{"compound": "NiMn3Sc2", "space_group": "C2/m", "method": "DFT-r2SCAN", "states at the Fermi level per eV per atom of its element (Sc 3d)": 0.87, "states at the Fermi level per eV per atom of its element (Mn 3d)": 0.70, "states at the Fermi level per eV per atom of its element (Ni 3d)": 0.32}
{"compound": "Li2SrAg2Sb2", "space_group": "R-3m", "method": "DFT-r2SCAN", "states at the Fermi level per eV per atom of its element (Sr 4d)": 0.13, "states at the Fermi level per eV per atom of its element (Ag 4d)": 0.014, "states at the Fermi level per eV per atom of its element (Sb 5s)": 0.003, "states at the Fermi level per eV per atom of its element (Sb 5p)": 0.089}
{"compound": "Cu2PdNb", "space_group": "Pmmn", "method": "DFT-r2SCAN", "states at the Fermi level per eV per atom of its element (Nb 4d)": 1.29, "states at the Fermi level per eV per atom of its element (Pd 4d)": 0.23, "states at the Fermi level per eV per atom of its element (Cu 3d)": 0.12}
{"compound": "GaPd2Pr", "space_group": "Pnma", "method": "DFT-r2SCAN", "states at the Fermi level per eV per atom of its element (Pr 5d)": 0.58, "states at the Fermi level per eV per atom of its element (Pd 4d)": 0.18, "states at the Fermi level per eV per atom of its element (Ga 4s)": 0.053, "states at the Fermi level per eV per atom of its element (Ga 4p)": 0.62}
{"compound": "PuICl", "space_group": "P3m1", "method": "r2SCAN+rVV10", "states at the Fermi level per eV per atom of its element (Pu 6d)": 0.074, "states at the Fermi level per eV per atom of its element (Pu 5f)": 2.31, "states at the Fermi level per eV per atom of its element (I 5p)": 0.076, "states at the Fermi level per eV per atom of its element (Cl 3p)": 0.045}
{"compound": "Ni2RuIr2", "space_group": "Immm", "method": "DFT-r2SCAN", "states at the Fermi level per eV per atom of its element (Ni 3d)": 1.30, "states at the Fermi level per eV per atom of its element (Ru 4d)": 1.01, "states at the Fermi level per eV per atom of its element (Ir 5d)": 1.06}
{"compound": "SnPdRuMg", "space_group": "F-43m", "method": "DFT-r2SCAN", "states at the Fermi level per eV per atom of its element (Ru 4d)": 0.83, "states at the Fermi level per eV per atom of its element (Pd 4d)": 0.26, "states at the Fermi level per eV per atom of its element (Sn 5s)": 0.024, "states at the Fermi level per eV per atom of its element (Sn 5p)": 0.29}
{"compound": "Ga2Pd2MgSc", "space_group": "P-3m1", "method": "DFT-r2SCAN", "states at the Fermi level per eV per atom of its element (Sc 3d)": 0.83, "states at the Fermi level per eV per atom of its element (Pd 4d)": 0.21, "states at the Fermi level per eV per atom of its element (Ga 4s)": 0.049, "states at the Fermi level per eV per atom of its element (Ga 4p)": 0.53}
{"compound": "Rh2CaSb2", "space_group": "P4/nmm", "method": "DFT-r2SCAN", "states at the Fermi level per eV per atom of its element (Ca 3d)": 0.31, "states at the Fermi level per eV per atom of its element (Rh 4d)": 0.61, "states at the Fermi level per eV per atom of its element (Sb 5s)": 0.058, "states at the Fermi level per eV per atom of its element (Sb 5p)": 0.36}
{"compound": "Tl3TeS3", "space_group": "C2/m", "method": "r2SCAN+rVV10", "states at the Fermi level per eV per atom of its element (Tl 6s)": 0.030, "states at the Fermi level per eV per atom of its element (Tl 6p)": 0.019, "states at the Fermi level per eV per atom of its element (Te 5s)": 0.00, "states at the Fermi level per eV per atom of its element (Te 5p)": 0.13, "states at the Fermi level per eV per atom of its element (S 3p)": 0.093}
{"compound": "Nb4AgS8", "space_group": "R3m", "method": "r2SCAN+rVV10", "states at the Fermi level per eV per atom of its element (Ag 4d)": 0.020, "states at the Fermi level per eV per atom of its element (Nb 4d)": 1.03, "states at the Fermi level per eV per atom of its element (S 3p)": 0.14}
{"compound": "PtMg2La", "space_group": "Cmcm", "method": "DFT-r2SCAN", "states at the Fermi level per eV per atom of its element (La 5d)": 1.00, "states at the Fermi level per eV per atom of its element (La 4f)": 0.11, "states at the Fermi level per eV per atom of its element (Pt 5d)": 0.13}
{"compound": "AuPd2Hf", "space_group": "P4/mmm", "method": "DFT-r2SCAN", "states at the Fermi level per eV per atom of its element (Hf 5d)": 0.49, "states at the Fermi level per eV per atom of its element (Pd 4d)": 0.10, "states at the Fermi level per eV per atom of its element (Au 5d)": 0.041}
{"compound": "PtFe2Zr5", "space_group": "I4/mcm", "method": "DFT-r2SCAN", "states at the Fermi level per eV per atom of its element (Zr 4d)": 1.09, "states at the Fermi level per eV per atom of its element (Fe 3d)": 0.69, "states at the Fermi level per eV per atom of its element (Pt 5d)": 0.25}
{"compound": "AlIrRh2", "space_group": "I4/mmm", "method": "DFT-r2SCAN", "states at the Fermi level per eV per atom of its element (Rh 4d)": 0.44, "states at the Fermi level per eV per atom of its element (Ir 5d)": 0.61, "states at the Fermi level per eV per atom of its element (Al 3p)": 0.11}
{"compound": "TiScCuS4", "space_group": "Imma", "method": "DFT-r2SCAN", "states at the Fermi level per eV per atom of its element (Cu 3d)": 0.041, "states at the Fermi level per eV per atom of its element (Sc 3d)": 0.008, "states at the Fermi level per eV per atom of its element (Ti 3d)": 0.061, "states at the Fermi level per eV per atom of its element (S 3p)": 0.022}
{"compound": "La2Ni3IrSn4", "space_group": "P-4m2", "method": "DFT-r2SCAN", "states at the Fermi level per eV per atom of its element (La 5d)": 0.72, "states at the Fermi level per eV per atom of its element (La 4f)": 0.083, "states at the Fermi level per eV per atom of its element (Ni 3d)": 0.42, "states at the Fermi level per eV per atom of its element (Ir 5d)": 0.63, "states at the Fermi level per eV per atom of its element (Sn 5s)": 0.028, "states at the Fermi level per eV per atom of its element (Sn 5p)": 0.33}
{"compound": "Ga5Pt2Sr5", "space_group": "C2/m", "method": "DFT-r2SCAN", "states at the Fermi level per eV per atom of its element (Sr 4d)": 0.62, "states at the Fermi level per eV per atom of its element (Pt 5d)": 0.31, "states at the Fermi level per eV per atom of its element (Ga 4s)": 0.043, "states at the Fermi level per eV per atom of its element (Ga 4p)": 1.18}
{"compound": "In4CdSb4S", "space_group": "R3m", "method": "r2SCAN+rVV10", "states at the Fermi level per eV per atom of its element (Cd 4d)": 0.00, "states at the Fermi level per eV per atom of its element (In 5s)": 0.00, "states at the Fermi level per eV per atom of its element (In 5p)": 0.001, "states at the Fermi level per eV per atom of its element (Sb 5s)": 0.00, "states at the Fermi level per eV per atom of its element (Sb 5p)": 0.005, "states at the Fermi level per eV per atom of its element (S 3p)": 0.00}
{"compound": "CrMnGaC", "space_group": "R3m", "method": "DFT-r2SCAN", "states at the Fermi level per eV per atom of its element (Cr 3d)": 0.78, "states at the Fermi level per eV per atom of its element (Mn 3d)": 0.15, "states at the Fermi level per eV per atom of its element (Ga 4s)": 0.014, "states at the Fermi level per eV per atom of its element (Ga 4p)": 0.11, "states at the Fermi level per eV per atom of its element (C 2p)": 0.088}
{"compound": "FeMn3V4", "space_group": "Pmmm", "method": "DFT-r2SCAN", "states at the Fermi level per eV per atom of its element (V 3d)": 0.66, "states at the Fermi level per eV per atom of its element (Mn 3d)": 0.28, "states at the Fermi level per eV per atom of its element (Fe 3d)": 0.23}
{"compound": "Sn5Ca", "space_group": "Immm", "method": "DFT-r2SCAN", "states at the Fermi level per eV per atom of its element (Ca 3d)": 0.28, "states at the Fermi level per eV per atom of its element (Sn 5s)": 0.070, "states at the Fermi level per eV per atom of its element (Sn 5p)": 0.35}
{"compound": "In8Ni7Nd4", "space_group": "Cmmm", "method": "DFT-r2SCAN", "states at the Fermi level per eV per atom of its element (Nd 5d)": 0.56, "states at the Fermi level per eV per atom of its element (Ni 3d)": 0.53, "states at the Fermi level per eV per atom of its element (In 5s)": 0.037, "states at the Fermi level per eV per atom of its element (In 5p)": 0.33}
{"compound": "SnZn3Ni4", "space_group": "I4/mmm", "method": "DFT-r2SCAN", "states at the Fermi level per eV per atom of its element (Ni 3d)": 0.77, "states at the Fermi level per eV per atom of its element (Zn 3d)": 0.011, "states at the Fermi level per eV per atom of its element (Sn 5s)": 0.054, "states at the Fermi level per eV per atom of its element (Sn 5p)": 0.44}
{"compound": "Ti3CrTe8", "space_group": "R-3m", "method": "r2SCAN+rVV10", "states at the Fermi level per eV per atom of its element (Cr 3d)": 0.17, "states at the Fermi level per eV per atom of its element (Ti 3d)": 0.41, "states at the Fermi level per eV per atom of its element (Te 5s)": 0.003, "states at the Fermi level per eV per atom of its element (Te 5p)": 0.24}
{"compound": "Ag3Ca3AsP2", "space_group": "P-62m", "method": "DFT-r2SCAN", "states at the Fermi level per eV per atom of its element (Ca 3d)": 0.001, "states at the Fermi level per eV per atom of its element (Ag 4d)": 0.001, "states at the Fermi level per eV per atom of its element (As 4s)": 0.002, "states at the Fermi level per eV per atom of its element (As 4p)": 0.009, "states at the Fermi level per eV per atom of its element (P 3p)": 0.002}
{"compound": "Pd2Ni2Zr2HfAs4", "space_group": "Pm", "method": "DFT-r2SCAN", "states at the Fermi level per eV per atom of its element (Hf 5d)": 0.19, "states at the Fermi level per eV per atom of its element (Zr 4d)": 0.21, "states at the Fermi level per eV per atom of its element (Ni 3d)": 0.16, "states at the Fermi level per eV per atom of its element (Pd 4d)": 0.059, "states at the Fermi level per eV per atom of its element (As 4s)": 0.004, "states at the Fermi level per eV per atom of its element (As 4p)": 0.062}
{"compound": "TaRhCu", "space_group": "Ama2", "method": "DFT-r2SCAN", "states at the Fermi level per eV per atom of its element (Ta 5d)": 0.64, "states at the Fermi level per eV per atom of its element (Rh 4d)": 0.31, "states at the Fermi level per eV per atom of its element (Cu 3d)": 0.071}
{"compound": "AlAu2AgSr", "space_group": "I-4m2", "method": "DFT-r2SCAN", "states at the Fermi level per eV per atom of its element (Sr 4d)": 0.31, "states at the Fermi level per eV per atom of its element (Ag 4d)": 0.043, "states at the Fermi level per eV per atom of its element (Au 5d)": 0.071, "states at the Fermi level per eV per atom of its element (Al 3p)": 0.58}
{"compound": "CuFe4Zr", "space_group": "F-43m", "method": "DFT-r2SCAN", "states at the Fermi level per eV per atom of its element (Zr 4d)": 0.40, "states at the Fermi level per eV per atom of its element (Fe 3d)": 0.36, "states at the Fermi level per eV per atom of its element (Cu 3d)": 0.083}
{"compound": "Co6TaTi5", "space_group": "Immm", "method": "DFT-r2SCAN", "states at the Fermi level per eV per atom of its element (Ti 3d)": 0.83, "states at the Fermi level per eV per atom of its element (Ta 5d)": 1.03, "states at the Fermi level per eV per atom of its element (Co 3d)": 0.23}
{"compound": "SnIrHf", "space_group": "P-62m", "method": "DFT-r2SCAN", "states at the Fermi level per eV per atom of its element (Hf 5d)": 0.19, "states at the Fermi level per eV per atom of its element (Ir 5d)": 0.15, "states at the Fermi level per eV per atom of its element (Sn 5s)": 0.006, "states at the Fermi level per eV per atom of its element (Sn 5p)": 0.096}